DFT results

MoNbN2 (P-6m2)
functional: PBEsol
unit-cell volume (Z = 1): 41.08 Å³

NbGaO4 (Cmmm)
functional: HSE06
unit-cell volume (12 atoms): 130.0 Å³